Calculated properties

r2SCAN+rVV10 with HSE06 band edges gives tetragonal SnO2(101) grown on hexagonal WSe2(0001) a barrier height for holes going from SnO2 to WSe2 of -2.66 eV and a barrier height for electrons going from WSe2 to SnO2 of -1.22 eV.
DFT-r2SCAN gives tetragonal ScTiCo (P4/nmm, #129) a position of the reflectivity dip of 520 nm and a reflectivity at the bottom of the spectral dip of 41 %.
DFT-r2SCAN gives monoclinic Y8As3S4 (C2/m, #12) a ρλ along the worst axis of 32.0 ×10⁻¹⁶ Ω m².
DFT-r2SCAN predicts that Al at the Mo position (AlMo) in monoclinic MoAs2 (C2/m, #12) (substitution level 1/12) has an a of 9.124 angstrom, a b-axis lattice constant of 3.360 angstrom, a length of lattice vector c of 7.702 angstrom, an average distance from the impurity site to the 11 nearest atoms of 2.853 angstrom and a per-atom volume change ΔV/V0 of 0.864 %.